{"compound": "In5Sc4La", "space_group": "No. 123", "method": "DFT (r2SCAN)", "principal component of the electric field gradient at the lanthanum site [×10²¹ V/m²]": -6.88, "η_Q(La)": 0.00, "La quadrupolar coupling magnitude [MHz]": 34.2, "highest pure quadrupole resonance frequency of lanthanum [MHz]": 7.34}
{"compound": "CuCoAlSe4", "space_group": "P4122", "system": "at 300 K", "method": "DFT (r2SCAN)", "3rd-order/2nd-order force ratio in percent for thermal displacements with classical statistics": 20, "four-phonon scattering as a percentage of all scattering of heat-carrying phonons": 6, "coherence contribution to lattice thermal conductivity in percent": 4}
{"compound": "CuBiSrS3", "space_group": "No. 11", "method": "DFT (r2SCAN)", "one-dimensional rms displacement of Sr atoms at 0 K [Å]": 0.045, "one-dimensional rms displacement of Bi atoms at 0 K [Å]": 0.036, "one-dimensional rms displacement of Cu atoms at 0 K [Å]": 0.057, "one-dimensional rms displacement of S atoms at 0 K [Å]": 0.054}
{"compound": "Al2CaGeO6", "space_group": "No. 15", "method": "DFT (r2SCAN)", "atomic volume [Å3/atom]": 12.2}
{"compound": "InAu2PdBa8", "space_group": "No. 10", "method": "DFT (r2SCAN)", "per-atom electron population of the occupied In(5s) states": 1.8, "barycentre of the filled part of the In 5s band referenced to the Fermi energy [eV]": -5.08, "per-atom electron population of the occupied In(5p) states": 3.3, "barycentre of the filled part of the In 5p band referenced to the Fermi energy [eV]": -0.85}
{"compound": "NbKS3", "space_group": "No. 38", "system": "uniaxial [001] strain of -3.6%", "method": "optPBE-vdW", "remark": "doubtful: it relaxed to a cell whose proportions differ from the given one's by over 8%", "atomic volume [Å3/atom]": 24.8}
{"compound": "W2N3", "system": "O_{N} (3-fold site) in a sheet, substituted fraction x = 1/21", "method": "DFT (PBEsol)", "mean density of states in a window of roughly ±0.4 eV centred on E_F [states/eV per atom]": 0.353}
{"compound": "Ir7Ba2O18", "space_group": "No. 2", "method": "DFT (r2SCAN)", "normalized volume derivative of the magnetic moment, (V/M)(dM/dV)": 2.71, "bulk modulus (K) [GPa]": 141}
{"compound": "LiO8", "space_group": "No. 8", "system": "at 3 GPa", "method": "hybrid DFT (HSE06)", "remark": "doubtful: it relaxed to a cell whose proportions differ from the given one's by over 8%", "softest optical mode frequency at q = 0 (negative if unstable) [1/cm]": 60.81}
{"compound": "GaKGeSeS3", "space_group": "No. 1", "method": "DFT (PBEsol)", "computed bandgap [eV]": 2.37}
{"compound": "CaNaCsH4", "space_group": "No. 107", "method": "PBEsol+D3(BJ)", "softest optical mode frequency at q = 0 (negative if unstable) [1/cm]": -221.0, "⟨ε_∞⟩": 3.541, "polarization-averaged long-wavelength refractive index": 1.882, "n_e − n_o": -0.009}
{"compound": "Sr3Ba3Sb2N2", "space_group": "No. 194", "method": "r²SCAN + spin-orbit coupling", "remark": "The undoped crystal's own electrons and holes change the coefficient by 10 μV/K or more up to 10¹⁸ per cm³ at 900 K, and the second set's often at heavier doping and lower temperature too. Those values hang on the gap, and on giving electrons and holes the same relaxation time. r2SCAN usually makes a gap too narrow. HSE06 gives these bands a gap of 1.25 eV", "relaxation-time-normalized electrical conductivity of the undoped crystal at 600 K [×10¹⁸ per Ω m s]": 0.00041, "relaxation-time-normalized electrical conductivity of the undoped crystal at 900 K [×10¹⁸ per Ω m s]": 0.016}